{"formula": "As2BaRb2Tl", "sg": "Pmc21", "xc": "r2SCAN+rVV10", "dNN(Tl–As) [Å]": 2.82, "dNN(Ba–As) [Å]": 3.32, "dNN(Rb–As) [Å]": 3.43}
{"formula": "PbZrO3", "sg": "R-3c", "case": "+3% shear strain between [1-100] and [0001]", "xc": "HSE", "computed band gap Eg [eV]": 3.49}
{"formula": "K4(H6TeO6)(P4O12)·2H2O", "sg": "C2/c", "xc": "r²SCAN", "conduction-band density-of-states effective mass [m0]": 1.3, "NC (300 K) [per cm³]": 3.6e+19, "ΔE to next CB [eV]": 0.00, "hole effective mass mp* [m0]": 18, "hole DOS mass mdh [m0]": 13, "effective DOS Nv (T = 300 K) [per cm³]": 1.2e+21}
{"formula": "Y2ScB6", "sg": "Pbam", "xc": "r²SCAN", "interband ε2 at 0.5 eV": 37, "interband ε2 at 0.75 eV": 23, "interband ε2 at 1 eV": 14, "interband ε2 at 1.25 eV": 12, "interband ε2 at 1.5 eV": 13, "interband ε2 at 2 eV": 13}
{"formula": "HfGa4Al", "sg": "P21/m", "xc": "r²SCAN", "DOS(EF) (with SOC) [per eV per atom]": 0.30}
{"formula": "GePb4S4Se", "sg": "R3m", "case": "on the lattice of Sn4GeS4Se", "xc": "r²SCAN", "average distance from each atom to its closest neighbor [Å]": 2.827, "avg. NN distance at the Pb site (6 neighbors) [Å]": 2.970}
{"formula": "B4C36Sc15Zr21", "sg": "P4mm", "case": "(001)-oriented surface", "xc": "r²SCAN", "adsorption energy E_ads of F at the r2SCAN level [eV]": -0.93}
{"formula": "IO6Sr2Tl", "sg": "R3", "xc": "r²SCAN", "mean atomic volume [A^3/atom]": 17.1}
{"formula": "Ba2Ge", "sg": "Pnma", "case": "Ba vacancy, site 4c at 0.02 0.25 0.17", "xc": "r2SCAN with HSE06 band edges", "(0/-1) charge transition level above the VBM [eV]": 0.01, "(0/-1) charge transition level below the CBM [eV]": 0.31, "(-1/-2) charge transition level above the VBM [eV]": 0.02, "(-1/-2) charge transition level below the CBM [eV]": 0.29}
{"formula": "Ag2Ba8Pt3", "sg": "C2/m", "xc": "r²SCAN", "number of 5p electrons per barium atom in filled states": 6.0, "barycentre of the filled part of the Ba 5p band referenced to the Fermi energy [eV]": -14.30, "number of 5d electrons per platinum atom in filled states": 9.5, "barycentre of the filled part of the Pt 5d band referenced to the Fermi energy [eV]": -2.99, "number of 4d electrons per silver atom in filled states": 9.9, "barycentre of the filled part of the Ag 4d band referenced to the Fermi energy [eV]": -5.03}
{"formula": "HgSeTeZn", "sg": "Pmn21", "xc": "GGA-PBEsol", "mean atomic volume [A^3/atom]": 28.0}
{"formula": "Ba5O11Ru2", "sg": "C2/c", "xc": "r²SCAN", "formation enthalpy [eV/atom]": -2.27}
{"formula": "RbLaO2", "sg": "R-3m", "case": "neutral Rb vacancy, Rb-rich", "xc": "r²SCAN", "unrelaxed E_form [eV]": 3.68, "change in total magnetization [μB]": 0.9}
{"formula": "AgAsO6Te", "sg": "P-31c", "case": "at 600 K", "xc": "r²SCAN", "frequency ω at which the normalized cumulative κL of 100 nm grains reaches 50% [cm^-1]": 160, "frequency ω at which the normalized cumulative κL of 100 nm grains reaches 90% [cm^-1]": 375}
{"formula": "Fm-3m NiO(100) on Fm-3m Ba2MgWO6(100)", "xc": "r2SCAN+rVV10 with HSE06 band edges", "valence band offset of NiO with respect to Ba2MgWO6 [eV]": 1.47, "conduction band offset of NiO with respect to Ba2MgWO6 [eV]": 1.81}
{"formula": "InGaZnO4 (indium gallium zinc oxide)", "sg": "P2/m", "case": "vacant indium site, an ordered alloy", "xc": "PBE0", "(-2/-3) charge transition level above the VBM [eV]": 1.84}